[SevenNet-0+D3(BJ) (machine-learned potential)] ZrSi3S8 in P-3m1: unit cell volume = 236.2 Å³, number of atoms in the cell = 12
[RPBE] rock salt LaTe: cell volume = 280.6 Å³, number of formula units Z = 4, volume per atom = 35.07 Å³
[r2SCAN+rVV10] Sn2OF2 in C2/m: volume of the conventional unit cell (20 atoms) = 360.6 Å³
[r2SCAN+D4] monoclinic KO3Cl: unit cell volume = 166.4 Å³, number of formula units Z = 2, volume per atom = 16.64 Å³